Q: What does rev-vdW-DF2 give for AlSe [Cm, #8]?
A: The average volume per atom is 25.1 A^3/atom.

Q: What does DFT-PBEsol give for Ti₆NbAl₅ [Cmmm, #65] (under biaxial strain of +2.4% in the (010) plane, other dimensions fixed) (remark: doubtful: the average over energy may be far from the value at the Fermi level itself, and can even change the other way)?
A: The density of states within about 0.4 eV of the Fermi energy is 0.927 states/eV per atom.